lutetium bismuth oxide LuBiO3 [C2/c, no. 15] by r²SCAN => spontaneous polarisation 0.0 μC cm⁻²